- In3Sc2Os (space group P4/mmm): SevenNet-0 (machine-learned potential) (remark: doubtful: the cell is unstable against strain in DFT) bulk modulus B_0 62 GPa
- Hf2ON2 (space group P1): r2SCAN bulk modulus B_0 225 GPa
- CuSbAsO6 (space group C2/c): r2SCAN bulk modulus B_0 119 GPa
- BaRhSiH (space group P4/nmm): r2SCAN bulk modulus B_0 62 GPa